Computed values

Electrons in CsClO3 in R3m was studied in HSE06 + SOC, where its Seebeck coefficient at 300 K (doping 1e+18 per cm³) equals -584 μV/K, its Seebeck coefficient at 300 K (doping 1e+19 per cm³) equals -388 μV/K, its Seebeck coefficient at 300 K (doping 1e+20 per cm³) equals -206 μV/K and its Seebeck coefficient at 300 K (doping 1e+21 per cm³) equals -70 μV/K.